Computed values

At the PBEsol level, Al5As4Sb (Imm2) shows a unit cell volume of 480.0 Å³, a number of formula units Z of 2 and a volume per atom of 24.00 Å³. At the HSE06 level, Al3GaN4 (I-42m) shows a conventional cell volume of 170.1 Å³ and a number of formula units Z of 2. According to r2SCAN, YSeF (C2/m) has a cell volume V (12 atoms) of 254.5 Å³. According to AM05, B2 RuTi has a unit-cell volume of 28.13 Å³ and a number of formula units Z of 1. At the PET-OMat-S (machine-learned potential) level, AgTlSe2 (R3m) shows a conventional cell volume (hexagonal axes) of 364.3 Å³ and a number of formula units Z of 3. According to PBEsol, MgAgP (P4/nmm) has a cell volume V of 103.8 Å³ and a number of formula units Z of 2. According to SCAN+rVV10, TiSTe (P6_3mc) has a unit cell volume of 141.1 Å³ and a number of formula units Z of 2. According to MACE-MPA-0 (machine-learned potential), CrFeCoSi (F-43m) has a cell volume V (16 atoms) of 175.8 Å³ and a volume per atom of 10.99 Å³. According to revPBE+D3, Tl2TeBr6 (P4/mnc) (remark: D3 may have made this false) has a unit cell volume (18 atoms) of 625.3 Å³. According to WC, Sc4CdMgO8 (F-43m) has a unit cell volume of 694.5 Å³ and a number of formula units Z of 4. According to r2SCAN, Al2S3 (Cc) has a unit cell volume of 435.6 Å³ and a number of formula units Z of 4. At the r²SCAN+D4 level, gaspéite (NiCO3) shows a volume of the conventional unit cell (hexagonal axes, Z = 6) of 265.2 Å³. At the r2SCAN level, Na2CuSbS4 (Fmm2) shows a volume of the conventional unit cell (Z = 4) of 776.7 Å³ and a volume per atom of 24.27 Å³. At the LDA level, IrMo (P4/mmm) shows a unit-cell volume (Z = 1) of 28.79 Å³. At the r2SCAN level, Ga2Au2ErSr (P-3m1) shows a unit-cell volume (6 atoms) of 136.2 Å³ and a volume per atom of 22.70 Å³. According to MACE-MPA-0 (machine-learned potential), BiInRb2I6 (R3) has a cell volume (hexagonal axes) of 1524 Å³, a number of atoms in the cell of 30 and a volume per atom of 50.81 Å³. According to optB88-vdW, PoSe2 (C2/m) has a cell volume V (6 atoms) of 175.2 Å³. At the HSE06 level, GaAlInP2Sb (Cm) shows a cell volume V (Z = 4) of 597.6 Å³. According to PBEsol, Ti4Ni3PtGe4 (P-43m) has a conventional cell volume of 183.5 Å³, a number of atoms in the cell of 12 and a volume per atom of 15.30 Å³. At the r2SCAN level, SrRhO3 (Imma) shows a cell volume of 243.7 Å³ and a number of formula units Z of 4. At the PBEsol level, Hf2Zr2C2SO (P2/m) shows a conventional cell volume of 215.6 Å³, a number of atoms in the cell of 16 and a volume per atom of 13.48 Å³. According to PET-OMAD-S (machine-learned potential), rocksalt AgBr (Fm-3m) has a cell volume V of 182.9 Å³ and a number of formula units Z of 4. According to r²SCANh, InLiSe2 (R-3m) has a unit cell volume (hexagonal axes, 12 atoms) of 258.5 Å³. At the r²SCAN+D3(BJ)-ATM level, MoSeTe (R3m) shows a unit cell volume (hexagonal axes) of 207.8 Å³ and a number of atoms in the cell of 9. According to r²SCAN+rVV10, LiYI3 (P6322) has a unit cell volume (Z = 2) of 334.0 Å³. According to r2SCAN, NbTiSe4 (P2/m) has a cell volume of 138.5 Å³ and a number of formula units Z of 1. At the r²SCAN+rVV10 level, Tl3LiBr6 (P-3m1) shows a volume of the conventional unit cell (10 atoms) of 306.5 Å³. At the PBE+U level, FeNaO2 (I-42d) shows a conventional cell volume (Z = 4) of 223.2 Å³. At the PBEsol level, Ni2SrBa3As2O12 (P-4m2) shows a volume of the conventional unit cell (20 atoms) of 236.0 Å³ and a volume per atom of 11.80 Å³. At the PET-OMat-S (machine-learned potential) level, BiAu5 (R32) shows a cell volume (hexagonal axes) of 358.0 Å³, a number of formula units Z of 3 and a volume per atom of 19.89 Å³. At the HSE06 level, GaAlPAs (R3m) shows a conventional cell volume (hexagonal axes) of 259.2 Å³ and a number of formula units Z of 3. At the PET-OMAD-S (machine-learned potential) level, ZrLi2KCsSe4 (P2) shows a cell volume V of 267.0 Å³ and a number of atoms in the cell of 9.